Calculated properties

| compound | symmetry | case | method | remark | result |
|---|---|---|---|---|---|
| As2 Rb2 S6 U1 | #12 | - | r2SCAN+rVV10 shifted to the HSE06 gap | - | computed absorption onset energy minus bandgap 0.28 eV; threshold energy for direct absorption of 10 per micrometer 2.16 eV; α_dir(589 nm) 3.6 per μm; ideal solar cell efficiency η (thickness L = 0.5 μm, direct absorption) 18.5 % |
| YCo2P2 | P4/nmm | - | r2SCAN meta-GGA | - | B_0 166 GPa |
| Pm-3m FeNi3(110) on Fm-3m Au(110), fit 3 | - | - | r2SCAN+rVV10 | - | work of separation 3.04 J m-2; shortest interatomic distance across the interface 2.52 Å; CPD -0.689 eV |
| amorphous HfO₀.₈₄N₀.₇₇ | - | - | r2SCAN+rVV10 | a learned potential made the glass | mass density ρ_m 10.1 g/cm3 |
| Cu1 Ga1 S1 Se1 | #24 | electrons as charge carriers | r2SCAN + spin-orbit coupling | - | maximum PF/τ at room temperature 1.4 ×10¹⁰ W/(m K² s); maximum PF/τ at 600 K 3.8 ×10¹⁰ W/(m K² s); maximum PF/τ at 900 K 7.0 ×10¹⁰ W/(m K² s) |
| Ca2 In1 Pd2 | #65 | - | r2SCAN meta-GGA | - | Im ε_inter at ħω = 3 eV 6.9; Im ε_inter at ħω = 5 eV 4.3 |
| In2ScB2N5 | R3m | - | LAK | doubtful | harmonic average of the effective mass of holes over crystal directions 0.671 m_e |
| Cs1 S3 Sc1 Zn1 | #63 | - | r2SCAN+rVV10 shifted to the HSE06 gap | - | long-wavelength refractive index 2.25; optical dielectric constant 5.05; optical constant n at 589 nm 2.36; long-wavelength Δn 0.126; double refraction for 589 nm light 0.164; Abbe number (ν_d) 14 |
| Al5 Ni4 Ru1 | #123 | - | r2SCAN meta-GGA | - | reflectance at 450 nm 43 %; reflectance at 550 nm 45 %; reflectance at 633 nm 44 %; reflectance at 650 nm 45 % |
| ordered RbTe₀.₅S₀.₅ | #62 | - | HSE06 hybrid DFT | - | computed smallest valence-to-conduction band separation at the same k-point 2.73 eV; computed E_gap with SO coupling 2.64 eV; computed SOC-corrected minimum direct gap 2.67 eV |
| Ga1 Ir1 Y1 | #62 | - | DFT-LDA | - | electronic density of states near the Fermi level (within about 0.4 eV) 0.592 states/eV per atom |
| AgClO4·H2O | Pbca | - | HSE06 hybrid DFT | - | computed energy gap 4.96 eV |